compound & symmetry & method & result \\
\hline
trigonal Cs$_3$Ag$_2$PbF$_9$ & P-3m1 & DFT (r2SCAN) & E$_{hull}$ 16 meV atom⁻¹; cohesive energy (E$_{coh}$) 3.52 eV/atom; density of states at the Fermi level 0.27 per eV per atom; unrenormalized Sommerfeld coefficient γ$_0$ 9.8 mJ/(mol K²); calculated density 5.85 g/cm^3; ΔH$_f$ (incl. SOC) -2.262 eV/atom \\
orthorhombic TaAu$_2$Pd & Pmmn & PBEsol+DMFT & γ 5.020 mJ/(mol K²) \\